RbNaHfO₃ [Cmcm] was studied in the Bethe-Salpeter equation (on r2SCAN's bands), where its singlet–triplet energy gap ΔEST equals 79.9 meV and its lowest singlet exciton binding energy from the Bethe–Salpeter equation equals 0.758 eV. orthorhombic SiSe₂ [Ibam] was studied in the Bethe-Salpeter equation (on r2SCAN's bands), where its singlet–triplet energy gap ΔEST equals 177.3 meV and its lowest singlet exciton binding energy from the Bethe–Salpeter equation equals 0.543 eV.